{"compound": "monoclinic As2Hf2Ti3", "space_group": "C2/m", "method": "DFT-r2SCAN", "Hf-site V_zz [×10²¹ V/m²]": -14.5, "EFG asymmetry (Hf)": 0.09, "abs(C_Q) for Hf [MHz]": 1184, "highest pure quadrupole resonance frequency of hafnium [MHz]": 254, "As-site V_zz [×10²¹ V/m²]": 5.39, "EFG asymmetry (As)": 0.72}
{"compound": "cubic GaS4Ta4Te4", "space_group": "F-43m", "method": "r²SCAN+rVV10", "atomization energy per atom [eV atom⁻¹]": 5.32, "mass density [g/cm^3]": 7.49, "DFT+SOC formation energy [eV atom⁻¹]": -0.799}
{"compound": "triclinic B2Mg2O5", "system": "mobile electrons", "method": "r²SCAN with spin–orbit coupling", "S (600 K, doping 1e+18 cm⁻³) [μV/K]": -491, "S (600 K, doping 1e+19 cm⁻³) [μV/K]": -296, "S (600 K, doping 1e+20 cm⁻³) [μV/K]": -123}
{"compound": "Er2CdS4", "space_group": "Fd-3m", "method": "DFT-r2SCAN", "remark": "4f levels left out", "band gap pressure coefficient [meV/GPa]": -12.8, "computed dE_g/d ln V [eV]": 0.91, "computed dE_g^dir/d ln V [eV]": 0.91, "bulk modulus [GPa]": 70.8}